DFT results

compound & symmetry & method & result \\
\hline
GaCaSr & #129 & r2SCAN+D3(BJ) & unit-cell volume 198.4 Å³; number of atoms in the cell 6 \\
AlCuAgIr & #216 & LDA & cell volume 216.2 Å³; number of atoms in the cell 16 \\
Ni$_{6}$O$_{7}$ & #2 & r2SCAN+U & unit-cell volume 248.0 Å³; number of formula units Z 2 \\
Al$_{4}$Cu$_{5}$Ta & #123 & AM05 & cell volume 131.6 Å³; number of formula units Z 1 \\
NiCu$_{2}$Co$_{3}$ & #12 & SevenNet-0 (machine-learned potential) & conventional cell volume 135.3 Å³; number of formula units Z 2 \\
Sn & Pm-3m & r2SCAN & unit cell volume (1 atom) 28.62 Å³ \\
Ni$_{2}$CoRuSi$_{8}$ & #123 & PBE & volume of the unit cell 164.2 Å³; number of formula units Z 1 \\
LuZnRbBr$_{6}$ & #149 & HSE06 & volume of the unit cell (Z = 1) 329.3 Å³ \\
RhTaGe & #62 & r2SCAN & unit cell volume 182.8 Å³; number of formula units Z 4 \\
Tl$_{5}$KS$_{3}$ & #8 & r2SCAN+rVV10 & unit cell volume 528.8 Å³; number of formula units Z 2; volume per atom 29.38 Å³ \\
YGaK$_{2}$O$_{4}$ & #10 & MACE-MPA-0 (machine-learned potential) & unit cell volume (Z = 1) 117.5 Å³ \\
Cu$_{2}$Pt & #71 & LDA & cell volume (6 atoms) 74.44 Å³ \\
SnGeO$_{2}$ & #166 & PBEsol & unit-cell volume (hexagonal axes) 171.6 Å³; number of atoms in the cell 12 \\
HgCaO$_{2}$ & #194 & PBEsol & unit-cell volume (8 atoms) 137.2 Å³ \\
B$_{4}$PAsBiSb & #6 & PBEsol & unit cell volume 251.6 Å³; number of formula units Z 2 \\
CdTaSe$_{2}$ & #187 & PW91 & conventional cell volume 95.64 Å³; number of atoms in the cell 4 \\
Zr2WGe2Si4 & C222 & BEEF-vdW & unit cell volume 288.8 Å³; number of atoms in the cell 18 \\
Ga$_{4}$Sb$_{3}$As & #121 & r2SCAN+rVV10 & volume of the conventional unit cell 429.6 Å³; number of atoms in the cell 16 \\
Zn$_{2}$Pu & #227 & PBEsol & unit cell volume 427.1 Å³; number of atoms in the cell 24 \\
L21 InHfAu$_{2}$ & - & r2SCAN & volume of the unit cell (Z = 4) 305.6 Å³ \\
Hf$_{4}$Se$_{7}$S & #6 & PET-OMat-S+D3(BJ) (machine-learned potential) & unit-cell volume (12 atoms) 291.9 Å³; volume per atom 24.33 Å³ \\
RhYSr$_{2}$O$_{6}$ & #225 & r2SCAN & conventional cell volume 552.4 Å³; number of atoms in the cell 40 \\
ZnMg$_{2}$Sc$_{2}$ & #139 & r2SCAN+rVV10 & cell volume 211.1 Å³; number of atoms in the cell 10; volume per atom 21.11 Å³ \\
Na$_{3}$Cl$_{2}$F & #139 & PBEsol & cell volume V (12 atoms) 230.4 Å³ \\